DFT results

Q: What does DFT-r2SCAN give for PtAgZn6 (space group P-6m2)?
A: The resistivity times mean free path along worst axis is 10.3 ×10⁻¹⁶ Ω m².

Task: estimate the HSE06 + spin-orbit coupling result for electrons as charge carriers in C$_4$H$_{12}$N$_{12}$Na$_2$O$_6$ (space group C2/m, No. 12) (remark: The electrons are so heavy that they may hop rather than move in bands, which the calculation assumes).
Answer: highest power factor over relaxation time (300 K) 0.69 ×10¹⁰ W/(m K² s), highest power factor over relaxation time (600 K) 0.36 ×10¹⁰ W/(m K² s) and highest power factor over relaxation time (900 K) 0.25 ×10¹⁰ W/(m K² s)

Task: estimate the DFT-r2SCAN result for Co$_5$AuS$_8$ (space group F$\bar{4}$3m, No. 216).
Answer: site moments (Au) -0.04 μB

Q: What does DFT-r2SCAN give for BaNiHfS$_3$ (space group P2$_1$/m, No. 11)?
A: The nearest neighbours (Ni–S) is 2.23 Å, the nearest neighbours (Hf–S) is 2.45 Å and the nearest neighbours (Ba–S) is 3.11 Å.